DFT results

Formula	Space group	Functional	Photon-energy span of the hyperbolic band [eV]	Chroma in the L*a*b* color space	CIE L*	a* (redness/greenness)	CIELAB yellow-blue coordinate b*	Minimum plasma frequency over polarization directions [eV]
Cd2MgCa2	I4/mmm	DFT-r2SCAN	0.00	1	87	1	1	4.66
HfTe3	Pmmn	DFT-r2SCAN	0.30	10	68	3	9	1.51